DFT results

| crystal | space group | case | method | remark | result |
|---|---|---|---|---|---|
| BK₃P₂ | C2/c | (110)-oriented surface, outermost layer KP, subsurface K, from the bulk band edges | r²SCAN+rVV10 | - | surface EA 1.17 eV |
| K2NiF4-type Ba₂S₄Zr | - | - | revTPSS | - | heat of formation -2.04 eV/atom |
| Al₂As₂Ga₂O₉ | Pbam | Ga_As | r²SCAN with HSE06 band edges | further charges may be stable | 300 K emission peak width (FWHM) for capture of a VBM hole by the -1 charge state 0.70 eV |
| GdHO₂ | P2₁/m | - | HSE06 | - | calculated smallest direct gap 5.59 eV |